Calculated properties

* Pt$_{2}$Mo$_{3}$W$_{3}$ [P$\bar{4}$m2, no. 115]: DFT-PBEsol unit cell volume 122.1 Å³, number of formula units Z 1, volume per atom 15.26 Å³
* Cs2KYbF6 [Fm-3m]: DFT-r2SCAN cell volume V (40 atoms) 824.8 Å³
* GaMn [P2$_{1}$3, no. 198]: DFT-HSE06 (remark: doubtful) unit cell volume (Z = 4) 134.3 Å³, volume per atom 16.79 Å³
* FeMg$_{2}$H$_{6}$ [Fm$\bar{3}$m, no. 225]: DFT-r2SCAN unit-cell volume 257.0 Å³, number of atoms in the cell 36
* InTlSeBr$_{6}$ [I$\bar{4}$, no. 82]: TM cell volume (18 atoms) 537.5 Å³
* Co$_{3}$CdO$_{4}$ [R$\bar{3}$c, no. 167]: PBE+U unit cell volume (hexagonal axes, Z = 6) 555.8 Å³
* ZrMg$_{2}$O$_{4}$ [Pbam, no. 55]: DFT-PBEsol cell volume (14 atoms) 159.8 Å³
* AlNi$_{4}$Fe$_{3}$ [I4/mmm, no. 139]: DFT-r2SCAN unit-cell volume 182.1 Å³, number of formula units Z 2
* CdO [F-43m]: PET-OMAD-S (machine-learned potential) unit cell volume 129.5 Å³, number of atoms in the cell 8
* NiIrGeSi [Pmc2$_{1}$, no. 26]: PET-OMAD-S (machine-learned potential) conventional cell volume (8 atoms) 109.2 Å³
* Mo$_{2}$Hf [P6$_{3}$/mmc, no. 194]: DFT-r2SCAN unit cell volume 215.5 Å³, number of atoms in the cell 12, volume per atom 17.96 Å³
* TaScSr$_{2}$O$_{6}$ [P4/mmm, no. 123]: DFT-PBE unit cell volume (10 atoms) 136.6 Å³